Simulation summary

compound & space group & method & volume [Å³ per atom] \\
\hline
Pb2Ca6NF & Fm-3m, No. 225 & r²SCAN & 23.7 \\